Formula, Space group, Theory, Result
Ba4In3Ge, "Pmm2, no. 25", r2SCAN, volume of the unit cell 317.1 Å³; number of formula units Z 1
VZrN2Cl, "F222, no. 22", PBEsol, unit cell volume 301.0 Å³; number of atoms in the cell 20; volume per atom 15.05 Å³
GdWMoB6, "Pmma, no. 51", r2SCAN, unit cell volume (Z = 2) 180.2 Å³
cubic perovskite strontium zirconate, -, r2SCAN, unit cell volume (5 atoms) 71.50 Å³
AgW3, "Fm-3m, no. 225", EAM (force field), cell volume (16 atoms) 266.3 Å³
Mo3Si4, "I-43d, no. 220", r2SCAN, cell volume 406.6 Å³; number of formula units Z 4
YVO3, "P6_3/mmc, no. 194", PET-OMat-S (machine-learned potential), unit-cell volume (Z = 2) 131.0 Å³; volume per atom 13.10 Å³
LiIrB, "P6_3/mmc, no. 194", r2SCAN, unit cell volume (6 atoms) 82.80 Å³